* Li9AgCd2 (P-1): r2SCAN+rVV10 volume of the conventional unit cell 214.0 Å³, number of atoms in the cell 12, volume per atom 17.83 Å³
* LiCr2B3 (P63/mmc): DFT-r2SCAN volume of the conventional unit cell (Z = 2) 91.92 Å³
* germanium(II) fluoride (No. 19): r2SCAN+D4 volume of the conventional unit cell 187.7 Å³, number of formula units Z 4, volume per atom 15.64 Å³
* ScRhAu2 (I4/mmm): DFT-PBEsol volume of the conventional unit cell 130.0 Å³, number of atoms in the cell 8, volume per atom 16.25 Å³
* TaWCSe2 (No. 156): DFT (LDA) volume of the conventional unit cell 79.71 Å³, number of formula units Z 1
* PtPdIn (No. 12): DFT-PBEsol volume of the conventional unit cell (Z = 4) 195.4 Å³
* CeAc4N5 (No. 79): DFT-r2SCAN volume of the conventional unit cell 408.0 Å³, number of formula units Z 2, volume per atom 20.40 Å³
* KV2SiO6 (No. 9): r2SCAN+U volume of the conventional unit cell 491.2 Å³, number of formula units Z 4
* Zn5SeTe4 (I-4): PET-OMat-S+D3(BJ) (machine-learned potential) volume of the conventional unit cell 540.4 Å³, number of atoms in the cell 20
* Hg4Zr11N10 (No. 164): DFT-r2SCAN volume of the conventional unit cell (Z = 1) 352.5 Å³
* YPdSn (No. 62): r2SCAN+rVV10 volume of the conventional unit cell 261.4 Å³, number of atoms in the cell 12
* Ta4AgAu (P1): PET-OMat-S (machine-learned potential) volume of the conventional unit cell (Z = 1) 108.6 Å³
* Sc3Cu2Ge4 (No. 12): DFT-r2SCAN volume of the conventional unit cell (18 atoms) 306.2 Å³, volume per atom 17.01 Å³
* Pt2S3Se (Pm): rVV10 volume of the conventional unit cell 118.9 Å³, number of formula units Z 1
* BaSrHfZrO6 (No. 129): r2SCAN+D3(BJ)-ATM volume of the conventional unit cell 286.9 Å³, number of formula units Z 2
* AuCuIn2Sn4 (P2/m): PET-OMat-S (machine-learned potential) (remark: doubtful: it relaxed to a cell whose proportions differ from the given one's by over 8%) volume of the conventional unit cell (8 atoms) 207.4 Å³
* K2Pt(OH)6 (No. 147): r2SCAN+rVV10 volume of the conventional unit cell 154.3 Å³, number of formula units Z 1
* Ta2Te3 (No. 194): r2SCAN+rVV10 volume of the conventional unit cell (10 atoms) 246.8 Å³
* CuIn2 (No. 12): DFT-PBEsol volume of the conventional unit cell (6 atoms) 119.0 Å³
* Ti3TaCo4Al4 (No. 25): PET-OMat-S (machine-learned potential) volume of the conventional unit cell (Z = 1) 167.1 Å³, volume per atom 13.93 Å³
* NaMnSbO4 (No. 74): r2SCAN+U volume of the conventional unit cell 353.4 Å³, number of atoms in the cell 28, volume per atom 12.62 Å³
* SrCuSb (No. 194): DFT-PBE volume of the conventional unit cell (Z = 2) 159.2 Å³
* MgBeO2 (Pna21): DFT-r2SCAN volume of the conventional unit cell (16 atoms) 144.5 Å³
* Hf3S3TeSe2 (No. 157): PBE+D3(BJ) volume of the conventional unit cell (9 atoms) 214.8 Å³
* K2TlFeO4 (No. 82): MACE-MPA-0+D3(BJ) (machine-learned potential) (remark: not the ground state) volume of the conventional unit cell 282.2 Å³, number of formula units Z 2
* CoNiSi4 (No. 123): CHGNet 0.3.0 (machine-learned potential) volume of the conventional unit cell 78.34 Å³, number of atoms in the cell 6
* K2Au2SnTe4 (C222): DFT-PBEsol volume of the conventional unit cell 564.4 Å³, number of atoms in the cell 18, volume per atom 31.36 Å³
* LaNi4Zn2 (I4/mmm): r2SCAN+rVV10 volume of the conventional unit cell (14 atoms) 195.3 Å³
* HfMoZrCN2 (No. 63): MACE-MPA-0 (machine-learned potential) volume of the conventional unit cell 278.2 Å³, number of atoms in the cell 24
* thortveitite-type scandium pyrosilicate: DFT-PBEsol volume of the conventional unit cell (22 atoms) 252.0 Å³
* RbCoF3 (P4/mmm): optB86b-vdW volume of the conventional unit cell (5 atoms) 69.15 Å³, volume per atom 13.83 Å³
* CsAgCaH4 (No. 107): PBEsol+D3(BJ) volume of the conventional unit cell (14 atoms) 246.0 Å³